orthorhombic lead chloride iodide (Pnma, orthorhombic) by r2SCAN+rVV10 -> rms displacement along one axis at 298 K (Pb) 0.187 Å, rms displacement along one axis at 298 K (I) 0.127 Å, rms displacement along one axis at 298 K (Cl) 0.128 Å
tetragonal NaTbO2 (I41/amd, tetragonal), +1% biaxial (001) strain at constant perpendicular cell length by DFT (r2SCAN) -> magnetic moment 1.50 μB/atom
hexagonal Sc3Pd5Ag (P63/mcm, hexagonal) by DFT (r2SCAN) -> mean Bader basin volume (Sc) 10.3 Å³, mean Bader basin volume (Pd) 20.6 Å³, mean Bader basin volume (Ag) 18.4 Å³
orthorhombic W5Mn (Cmmm, orthorhombic) by DFT (r2SCAN) -> plasma frequency 5.17 eV, rms Fermi velocity 5.44 ×10⁵ m/s, resistivity times mean free path 11.5 ×10⁻¹⁶ Ω m², lowest plasma frequency 4.70 eV, highest plasma frequency 5.42 eV, resistivity times mean free path along best axis 10.2 ×10⁻¹⁶ Ω m²
amorphous Zn0.57In0.29Ga0.14O1.21 by r2SCAN+rVV10 (remark: a learned potential made the glass) -> harmonic heat capacity (100 K) 0.205 J/(g K), harmonic heat capacity (150 K) 0.293 J/(g K), harmonic heat capacity (200 K) 0.359 J/(g K), harmonic heat capacity (250 K) 0.406 J/(g K), harmonic heat capacity (300 K) 0.440 J/(g K), harmonic heat capacity (400 K) 0.482 J/(g K)
rhombohedral Zr2Co3Zn (R-3m, rhombohedral) by DFT (r2SCAN) -> resistivity times mean free path along worst axis 12.6 ×10⁻¹⁶ Ω m², spin polarisation of current 27 %
Zr2Co3Ni (R-3m) by DFT (r2SCAN) -> density 8.613 g/cm³, mean distance to the nearest neighbour 2.556 Å, lattice constant a 4.864 Å, lattice constant c 11.80 Å, mean distance from the Co site to its 6 nearest neighbours 2.427 Å
monoclinic GdCOB (Cm, monoclinic) by DFT (r2SCAN) -> mean Bader charge (Ca) 1.62 e, mean Bader charge (Gd) 2.19 e, mean Bader charge (B) 2.40 e, mean Bader charge (O) -1.58 e
hexagonal MoAl (P63/mmc, hexagonal) by MS2 -> volume 15.4 Å³/atom
monoclinic CuPd3O8 (C2/m, monoclinic) by hybrid DFT (HSE06) -> theoretical least direct gap 1.08 eV
NaCa2YBr8 (P2/m) by r2SCAN+rVV10 shifted to the HSE06 gap -> refractive index at long wavelengths 1.79, electronic permittivity 3.22, refractive index at 589 nm 1.83, birefringence at long wavelengths 0.026, birefringence at 589 nm 0.028, Abbe number 31
orthorhombic AlO(NO3) (Pca21, orthorhombic) by r2SCAN+rVV10 -> theoretical band gap 4.18 eV
orthorhombic Y2ZrNiCu2Al3 (Amm2, orthorhombic) by DFT (r2SCAN) -> interband ε2 (3 eV) 13, interband ε2 (5 eV) 8.9
rhombohedral La4Cd3In (R-3m, rhombohedral) by DFT (r2SCAN) -> volume 30.6 Å³/atom
tetragonal IrGa4Al (I4/mcm, tetragonal), -3.6% biaxial (001) strain at constant perpendicular cell length by hybrid DFT (HSE06) -> theoretical band gap 0.00 eV
trigonal Hf6Zr2C (P-3m1, trigonal) by DFT (r2SCAN) -> volume 20.7 Å³/atom
tetragonal Y3Co2Pd (P4/mmm, tetragonal) by DFT (r2SCAN) -> volume 20.1 Å³/atom
orthorhombic Sr2CoPdO5 (Cmc21, orthorhombic) by r2SCAN+U shifted to the HSE06 gap -> refractive index at 589 nm (along a) 3.00, refractive index at 589 nm (along b) 3.21, refractive index at 589 nm (along c) 2.46
monoclinic Li3Ca2TaO6 (C2/m, monoclinic) by DFT (r2SCAN) -> quadrupole coupling size (Ta) 307 MHz, highest NQR line (Ta) 60.7 MHz
orthorhombic Mg6Pd5As (Immm, orthorhombic) by DFT (r2SCAN) -> elastic constant (C44) 54.4 GPa, elastic constant (C55) 22.9 GPa, elastic constant (C66) 61.2 GPa
L12 Cu3Au (Pm-3m, cubic) by BLYP -> isotropic shear modulus 29.3 GPa, isotropic Young's modulus 81.0 GPa, isotropic Poisson's ratio 0.380, elastic constant C11 138 GPa, elastic constant C12 100 GPa, elastic constant C13 100 GPa [experiment: C11 190.7 GPa (fcc, single crystal, ordered), C12 138.3 GPa (fcc, single crystal, ordered); Cu3Au (fcc, Fm-3m): Young's modulus 114.74 GPa (polycrystal)]
tetragonal Ti3WIr2 (P4/mmm, tetragonal) by r2SCAN+rVV10 -> volume 15.0 Å³/atom
trigonal LiRaPO4 (P31c, trigonal) by DFT (r2SCAN) -> energy above hull 0.0 meV/atom, cohesive energy 5.43 eV/atom, density 5.28 g/cm³, formation energy with spin-orbit coupling -2.890 eV/atom
tetragonal VMoPd4 (P4/mmm, tetragonal) by DFT (r2SCAN) -> nearest neighbours (V–Pd) 2.68 Å, nearest neighbours (Mo–Pd) 2.74 Å